Simulation summary

r²SCAN+U gives MgMnCm2O6 in P21/c a total magnetization of 0.00 μB per formula unit.
r2SCAN gives Cm2Ti2O5S2 in I4/mmm a total magnetization of 0.00 μB per formula unit.
r²SCAN+U predicts that CaFeCmO4 in Cmc21 has a total magnetization of 0.00 μB per formula unit.
r2SCAN gives YCmV2O8 in I-4m2 a total magnetization of 7 μB per formula unit and a μ0M of 0.49 T.